Calculated properties

Crystal & Space group & Theory & Result & experiment \\
\hline
Ca2MgBi2 & #72 & r²SCAN+rVV10 & distance to the convex hull 51 meV atom⁻¹; E_coh per atom 3.12 eV atom⁻¹; volumetric mass density 5.46 g/cm3; heat of formation with spin-orbit effects included -0.823 eV atom⁻¹ & - \\
InAt & #63 & r²SCAN+rVV10 & distance to the convex hull 0.0 meV atom⁻¹; volumetric mass density 7.13 g/cm3; heat of formation with spin-orbit effects included -0.308 eV atom⁻¹ & - \\
Cs2Mg3NpF12 & #166 & r2SCAN & distance to the convex hull 30 meV atom⁻¹; E_coh per atom 4.89 eV atom⁻¹; volumetric mass density 4.51 g/cm3; heat of formation with spin-orbit effects included -3.699 eV atom⁻¹ & - \\
Ca5Sb2As2 & Cmce & r²SCAN+rVV10 & distance to the convex hull 0.0 meV atom⁻¹; E_coh per atom 3.81 eV atom⁻¹; volumetric mass density 3.99 g/cm3; heat of formation with spin-orbit effects included -1.282 eV atom⁻¹ & - \\
Hg2Sb3I & #15 & r²SCAN+rVV10 & distance to the convex hull 0.0 meV atom⁻¹; E_coh per atom 2.01 eV atom⁻¹; volumetric mass density 7.61 g/cm3; heat of formation with spin-orbit effects included -0.123 eV atom⁻¹ & - \\
BaZrH2Cl8 & P-1 & r²SCAN+rVV10 & distance to the convex hull 47 meV atom⁻¹; E_coh per atom 3.78 eV atom⁻¹; volumetric mass density 2.72 g/cm3 & - \\
RaCa2MgSi2O8 & #147 & r2SCAN & distance to the convex hull 0.0 meV atom⁻¹; E_coh per atom 6.05 eV atom⁻¹; volumetric mass density 4.83 g/cm3; heat of formation with spin-orbit effects included -3.235 eV atom⁻¹ & - \\
Sr2PbMnBr8 & #10 & r²SCAN+U+rVV10 & distance to the convex hull 64 meV atom⁻¹; volumetric mass density 4.40 g/cm3; heat of formation with spin-orbit effects included -1.700 eV atom⁻¹ & - \\
Tl2HfI5Br & #107 & r²SCAN+rVV10 & distance to the convex hull 44 meV atom⁻¹; E_coh per atom 3.20 eV atom⁻¹; volumetric mass density 6.18 g/cm3; heat of formation with spin-orbit effects included -0.907 eV atom⁻¹ & - \\
Rb2USb2S6 & #12 & r²SCAN+rVV10 & distance to the convex hull 47 meV atom⁻¹; E_coh per atom 3.96 eV atom⁻¹; volumetric mass density 4.31 g/cm3 & - \\
CsCl3 & R-3m & r²SCAN+rVV10 & distance to the convex hull 0.0 meV atom⁻¹; E_coh per atom 2.51 eV atom⁻¹; volumetric mass density 3.24 g/cm3 & - \\
Li6Pb2O7 & P-1 & r2SCAN & distance to the convex hull 16 meV atom⁻¹; E_coh per atom 3.99 eV atom⁻¹; volumetric mass density 5.53 g/cm3; heat of formation with spin-orbit effects included -1.630 eV atom⁻¹ & - \\
La3NSe3 & #14 & r²SCAN+rVV10 & distance to the convex hull 23 meV atom⁻¹; E_coh per atom 5.87 eV atom⁻¹; volumetric mass density 5.99 g/cm3 & - \\
RbBePaSe4 & #11 & r²SCAN+rVV10 & distance to the convex hull 29 meV atom⁻¹; E_coh per atom 4.58 eV atom⁻¹; volumetric mass density 5.77 g/cm3; heat of formation with spin-orbit effects included -1.391 eV atom⁻¹ & - \\
Ta4S9Cl8 & I4mm & r²SCAN+rVV10 & distance to the convex hull 21 meV atom⁻¹; E_coh per atom 4.58 eV atom⁻¹; volumetric mass density 4.10 g/cm3; heat of formation with spin-orbit effects included -1.173 eV atom⁻¹ & - \\
Li2UN2 & #164 & r2SCAN & distance to the convex hull 42 meV atom⁻¹; E_coh per atom 4.74 eV atom⁻¹; volumetric mass density 7.92 g/cm3 & - \\
K2ThF6 & #71 & r2SCAN & distance to the convex hull 19 meV atom⁻¹; E_coh per atom 5.31 eV atom⁻¹; volumetric mass density 4.45 g/cm3; heat of formation with spin-orbit effects included -3.876 eV atom⁻¹ & K2ThF6 (hexagonal, P-62m): density 4910 kg/m³ \\
CaRuBO5 & #15 & r2SCAN & distance to the convex hull 70 meV atom⁻¹; E_coh per atom 5.74 eV atom⁻¹; volumetric mass density 4.64 g/cm3 & - \\
S2Br2 & #41 & r²SCAN+rVV10 & distance to the convex hull 0.0 meV atom⁻¹; E_coh per atom 2.33 eV atom⁻¹; volumetric mass density 3.26 g/cm3 & - \\
Cs3Ca2CuCl9 & #12 & r²SCAN+rVV10 & distance to the convex hull 27 meV atom⁻¹; E_coh per atom 3.77 eV atom⁻¹; volumetric mass density 3.36 g/cm3 & - \\
LaCrUO6 & #163 & r²SCAN+U & distance to the convex hull 29 meV atom⁻¹; volumetric mass density 6.72 g/cm3 & - \\
AgCuF3 & #14 & r²SCAN+U & distance to the convex hull 0.0 meV atom⁻¹; volumetric mass density 6.01 g/cm3 & - \\
PdIrF6 & #163 & r2SCAN & distance to the convex hull 5 meV atom⁻¹; E_coh per atom 3.64 eV atom⁻¹; volumetric mass density 6.63 g/cm3; heat of formation with spin-orbit effects included -1.607 eV atom⁻¹ & - \\
C4H8Cl3NO & Cc & r²SCAN+rVV10 & distance to the convex hull 285 meV atom⁻¹; E_coh per atom 3.92 eV atom⁻¹; volumetric mass density 1.58 g/cm3 & - \\
Ni2InSbO6 & #146 & r²SCAN+U & distance to the convex hull 3 meV atom⁻¹; volumetric mass density 6.73 g/cm3; heat of formation with spin-orbit effects included -1.579 eV atom⁻¹ & - \\
monoclinic GaTe & - & r²SCAN+rVV10 & distance to the convex hull 0.0 meV atom⁻¹; E_coh per atom 3.18 eV atom⁻¹; volumetric mass density 5.38 g/cm3; heat of formation with spin-orbit effects included -0.409 eV atom⁻¹ & density 5.44 g/cm³ (monoclinic), formation enthalpy -78 kJ/mol, or -0.40421 eV/atom (298 K, calorimetry) \\
C6H5IN2O2 & P-1 & r²SCAN+rVV10 & distance to the convex hull 424 meV atom⁻¹; E_coh per atom 4.74 eV atom⁻¹; volumetric mass density 2.39 g/cm3; heat of formation with spin-orbit effects included -0.070 eV atom⁻¹ & - \\
SrCa2IrO5 & #71 & r2SCAN & distance to the convex hull 52 meV atom⁻¹; E_coh per atom 5.46 eV atom⁻¹; volumetric mass density 6.03 g/cm3 & - \\
CsCu2Cl3 & #63 & r²SCAN+rVV10 & distance to the convex hull 32 meV atom⁻¹; E_coh per atom 3.37 eV atom⁻¹; volumetric mass density 4.11 g/cm3 & - \\
NiInPuO6 & #163 & r²SCAN+U & distance to the convex hull 47 meV atom⁻¹; volumetric mass density 7.80 g/cm3; heat of formation with spin-orbit effects included -2.066 eV atom⁻¹ & - \\
C6H4F2 & #14 & r²SCAN+rVV10 & distance to the convex hull 263 meV atom⁻¹; E_coh per atom 5.13 eV atom⁻¹; volumetric mass density 1.61 g/cm3 & - \\
Sr24Ta8O43 & #1 & r2SCAN & distance to the convex hull 39 meV atom⁻¹; E_coh per atom 6.21 eV atom⁻¹; volumetric mass density 5.89 g/cm3; heat of formation with spin-orbit effects included -3.154 eV atom⁻¹ & - \\